First-principles data

Ge1 K2 Mg1 Se4 (#121)
functional: HSE06 hybrid DFT
calculated smallest valence-to-conduction band gap at the same k-point: 3.005 eV

CdGaSbTe (R3m), on the lattice of HgGaSbTe
functional: evGW0@r2SCAN
calculated energy gap: 0.81 eV

YZn12 on H-terminated diamond(111)
functional: r2SCAN meta-GGA
interface energy E_int: -0.03 J m⁻²

(010) silver(I) disulfate surface (#2), terminated by O over O
functional: r2SCAN meta-GGA
surface formation energy: 0.28 J m⁻²

α-strontium carbodiimide, Li at an interstitial site
functional: r2SCAN with HSE06 band edges
no. of unpaired e⁻ (charge +1): 0.00
no. of unpaired e⁻ (charge 0): 1

Y2NiIr intermetallic (#38)
functional: r2SCAN meta-GGA
ε1 at 633 nm: -1.6
ε2 at 633 nm: 26

RuZn intermetallic (#129)
functional: r2SCAN meta-GGA
zz component of the Ru electric-field-gradient tensor in its principal axis system: -1.32 ×10²¹ V/m²
electric field gradient asymmetry η at the ruthenium nucleus: 0.00
abs(CQ) for Ru: 14.7 MHz
highest zero-field quadrupole resonance frequency of the Ru nuclei: 4.41 MHz
zz component of the Zn electric-field-gradient tensor in its principal axis system: 1.13 ×10²¹ V/m²
electric field gradient asymmetry η at the zinc nucleus: 0.00

Br4 Cl2 Rb2 Ti1 (#139)
functional: r2SCAN meta-GGA
density ρ: 3.598 g/cm^3
avg. NN distance rNN: 2.715 Å
lattice parameter along the a axis: 7.422 Å
c lattice constant: 10.21 Å
mean nearest-neighbour (NN) separation for bromine: 2.529 Å
mean nearest-neighbour (NN) separation for chlorine: 2.332 Å

CrZr2NbN4 (I-4m2), no spin
functional: OFR2
near-Fermi-level density of states (DOS, window half-width ≈ 0.4 eV): 0.667 states/eV per atom

ScCu2AlO4 (P-3m1)
functional: PET-OMat-S (machine-learned potential)
average volume per atom: 11.6 Å3/atom

AgCuF3 (silver copper fluoride) (#2)
functional: r2SCAN meta-GGA
remark: without LO-TO splitting
highest optical phonon frequency at Γ: 489 1/cm

BaCoZnAs2 (barium cobalt zinc arsenide) (#74)
functional: r2SCAN meta-GGA
bulk modulus B: 54 GPa

zinc monosulfide polytype 54R
functional: r2SCAN meta-GGA
r2SCAN gap without SOC: 2.71 eV
expt.: ZnS (cubic, F-43m): band gap = 3.68 eV (298 K)

Sr2Zn3AlSn4 intermetallic (#115)
functional: r2SCAN meta-GGA
average imaginary part of the interband relative permittivity (800–2500 nm): 16

Sc2InN3 (scandium indium nitride) (#164), +0.5% uniaxial strain along [0001]
functional: DD-PBE0
calculated smallest valence-to-conduction band gap at the same k-point: 2.830 eV

cubic perovskite strontium metasilicate, Sr vacancy defect
functional: r2SCAN with HSE06 band edges
no. of unpaired e⁻ (charge -1): 1
no. of unpaired e⁻ (charge -2): 0.00